AgNiLaSi₂ [P4/nmm]
functional: DFT (r2SCAN)
elastic stiffness constant C11: 204 GPa
elastic stiffness constant C12: 57.0 GPa
elastic stiffness constant C13: 81.6 GPa
elastic stiffness constant C33: 185 GPa
elastic stiffness constant C44: 82.6 GPa
elastic stiffness constant C66: 54.8 GPa

Ag4Au4In3 [Immm]
functional: DFT (r2SCAN)
mean net atomic charge of Ag from Bader analysis: 0.04 e
mean net atomic charge of Au from Bader analysis: -0.58 e
mean net atomic charge of In from Bader analysis: 0.71 e

Au₃Pd₆Te [P2₁/m]
functional: DFT (r2SCAN)
volume per atom: 16.5 Å3/atom

ordered Ta₀.₂₅Nb₀.₇₅C [Cmmm]
functional: DFT (r2SCAN)
σ_abs/V for a small spherical nanoparticle in water at λ = 400–700 nm: 22 μm²/μm³
σ_abs/V for a small spherical nanoparticle in water at λ = 700–1350 nm: 5.5 μm²/μm³

Y2MgHfO6 [R3]
functional: DFT (r2SCAN)
E above hull: 66 meV per atom
atomization energy per atom: 6.96 eV atom⁻¹
calculated density: 6.24 g/cc
spin-orbit-corrected formation energy per atom: -3.628 eV atom⁻¹

CdCu₂GeSe₃S [Cm]
functional: r²SCAN+rVV10
calculated density: 5.51 g/cc
energy above the convex hull of competing phases: 8 meV per atom
atomization energy per atom: 3.53 eV atom⁻¹

C₁₃H₂₃N₃O₃ [P1]
functional: r²SCAN+rVV10
nearest-neighbour H–N distance: 1.02 Å
nearest-neighbour C–H distance: 1.09 Å
nearest-neighbour C–O distance: 1.23 Å
nearest-neighbour C–N distance: 1.33 Å
nearest-neighbour C–C distance: 1.52 Å

K2S [P42/mnm]
functional: hybrid DFT (HSE06)
calculated density: 1.488 g/cc
mean nearest-neighbour distance: 3.101 Å
a-axis lattice constant: 7.035 Å
length of lattice vector c: 4.973 Å
mean distance between the potassium site and the 3 closest atoms: 3.109 Å
experimental value: K2S (phase not stated): density 1.805 g/cm³ (287 K, cubic)